First-principles data

Task: estimate the r2SCAN0 result for spinel manganese ferrite.
Answer: volume of the unit cell (Z = 8) 610.4 Å³

Task: estimate the PBEsol+D3(BJ)-ATM result for cubic TlIrHfMg (F-43m, no. 216).
Answer: volume of the unit cell 277.0 Å³ and number of formula units Z 4

Task: estimate the HSE06 result for hexagonal Al6Zn2Ru (P-62m, no. 189).
Answer: volume of the unit cell 138.9 Å³ and number of formula units Z 1

Task: estimate the r2SCAN result for orthorhombic Hf3Sc2B2C4 (Cmcm, no. 63).
Answer: volume of the unit cell (Z = 4) 541.2 Å³ and volume per atom 12.30 Å³